Calculated properties

At the DFT (r2SCAN) level, ScRu<sub>2</sub>Sb [Fm-3m] shows a theoretical band gap E<sub>g</sub> of 0.00 eV.